Formula, Space group, Case, Functional, Peak thermoelectric power factor per relaxation time at 300 K [×10¹⁰ W/(m K² s)], Peak thermoelectric power factor per relaxation time at 600 K [×10¹⁰ W/(m K² s)], Peak thermoelectric power factor per relaxation time at 900 K [×10¹⁰ W/(m K² s)]
trigonal Ba3 O9 Ti2 Zr1, "P3̄m1, #164", n-type carriers, r²SCAN + spin-orbit coupling, 27, 66, 95